DFT results

## tetragonal CdZnTe₂ (No. 115)
r2SCAN+rVV10 results
Δa/a (%) per 1% ΔV/V: 0.35
linear strain along c (%) per 1% increase in volume: 0.30

## tetragonal Sc₄GeSe₃ (No. 139)
r²SCAN results
Δa/a (%) per 1% ΔV/V: 0.31
linear strain along c (%) per 1% increase in volume: 0.38

## monoclinic MnCl₂·2H₂O (No. 12)
r2SCAN+U+rVV10 results
Δa/a (%) per 1% ΔV/V: 0.51
axial strain ε_b (%) at a volume strain of 1%: 0.30
linear strain along c (%) per 1% increase in volume: 0.27

## ZnCoF6 (R-3)
r2SCAN+U results
Δa/a (%) per 1% ΔV/V: 0.50
linear strain along c (%) per 1% increase in volume: -0.01

## tetragonal YRh₂B₂C (No. 139)
r²SCAN results
Δa/a (%) per 1% ΔV/V: 0.34
linear strain along c (%) per 1% increase in volume: 0.33

## tetragonal SrAu₂Sn₂ (No. 129)
r²SCAN results
Δa/a (%) per 1% ΔV/V: 0.47
linear strain along c (%) per 1% increase in volume: 0.07

## orthorhombic La₂Rh₃Si₅ (No. 72)
r²SCAN results
Δa/a (%) per 1% ΔV/V: 0.29
axial strain ε_b (%) at a volume strain of 1%: 0.28
linear strain along c (%) per 1% increase in volume: 0.43

## zircon LuVO₄
r²SCAN results
Δa/a (%) per 1% ΔV/V: 0.38
linear strain along c (%) per 1% increase in volume: 0.23

## monoclinic MgZnSe₂ (No. 8)
r2SCAN+rVV10 results
Δa/a (%) per 1% ΔV/V: 0.33
axial strain ε_b (%) at a volume strain of 1%: 0.35
linear strain along c (%) per 1% increase in volume: 0.32

## rhombohedral MgWF₆ (No. 148)
r2SCAN+U results
Δa/a (%) per 1% ΔV/V: 0.54
linear strain along c (%) per 1% increase in volume: -0.07

## tetragonal Ba₂Mn₂OSe₂F₂ (No. 139)
r²SCAN results
Δa/a (%) per 1% ΔV/V: 0.20
linear strain along c (%) per 1% increase in volume: 0.60

## YAlGeO5 (Pbam)
r²SCAN results
Δa/a (%) per 1% ΔV/V: 0.44
axial strain ε_b (%) at a volume strain of 1%: 0.27
linear strain along c (%) per 1% increase in volume: 0.29